Calculated properties

| Formula | Symmetry | Theory | Remark | Enthalpy of mixing ΔH_mix from the C2/m end members TaAs2 and TaP2 [meV/atom] |
|---|---|---|---|---|
| ordered TaAs0.5P1.5 | No. 1 | M06-SX | doubtful: it includes the strain energy of another functional's geometry | 3.620 |